CrVO4-type aluminum phosphate
functional: DFT (PBE)
volume of the conventional unit cell (Z = 4): 241.2 Å³

Pd₂AgCu₂In (space group No. 187)
functional: DFT (PBEsol)
conventional cell volume (Z = 1): 89.10 Å³

CaTa3O6 (space group Immm)
functional: r²SCANh
unit-cell volume (40 atoms): 478.8 Å³

Na₆CO (space group No. 187)
functional: DFT (PBE)
volume of the unit cell: 147.7 Å³
number of formula units Z: 1
volume per atom: 18.47 Å³

ZrMoGe4 (space group Cmmm)
functional: LAK
cell volume V (12 atoms): 204.8 Å³

ThPb (space group No. 166)
functional: r²SCAN+SOC
volume of the conventional unit cell (hexagonal axes, Z = 3): 182.1 Å³
volume per atom: 30.34 Å³

BTe (space group No. 164)
functional: PBEsol+D3(BJ)
cell volume (4 atoms): 77.26 Å³
volume per atom: 19.32 Å³

TlAsSe2 (space group P21/c)
functional: hybrid DFT (HSE06)
remark: it relaxed far from the starting structure
cell volume: 1974 Å³
number of formula units Z: 16

Sr₂Pd₄BiAsP₂ (space group No. 38)
functional: SevenNet-0 (machine-learned potential)
unit cell volume (Z = 2): 421.6 Å³

TlTaSe₂ (space group No. 194)
functional: DFT (r2SCAN)
unit cell volume: 186.5 Å³
number of atoms in the cell: 8
volume per atom: 23.31 Å³

WMoSe₂Te₂ (space group No. 156)
functional: rev-vdW-DF2
cell volume V: 137.5 Å³
number of formula units Z: 1

Y₂CuO₄ (space group No. 139)
functional: DFT (PBEsol)
conventional cell volume: 169.1 Å³
number of atoms in the cell: 14